When Ba2MnF6 (Cmce, #64) is calculated with DFT (r2SCAN), the magnetic moment is 0.00 μB per formula unit.

We ran r2SCAN+rVV10 on Th2CF2 (R-3m, #166) and found that its magnetic moment is 0.00 μB per formula unit.